Calculated properties

compound & space group & method & remark & result \\
\hline
monoclinic HfSc₅N₅ & C2/m & r2SCAN & - & formation energy -1.97 eV per atom \\
hexagonal NH₄MnBr₃ & P6₃ & r²SCAN+U+rVV10 & - & distance to the next valence band of its spin 0.00 eV \\
Ag2CuPS4 & I-4 & r2SCAN & signs depend on the cell's orientation & piezoelectric stress coefficient (e14) 0.59 C/m²; piezoelectric stress coefficient (e15) -0.14 C/m²; piezoelectric stress coefficient (e31) -0.01 C/m²; piezoelectric stress coefficient (e36) 0.22 C/m² \\
ScFeRh4Al2 & P4/mmm & r2SCAN & metallic, and in good metals electrons carry most of the heat & bulk over shear modulus 1.96; longitudinal sound speed 6.27 km/s; transverse sound speed 3.45 km/s; mean sound speed 3.85 km/s; Debye temperature 475 K; minimum lattice thermal conductivity 1.3 W/(m K) \\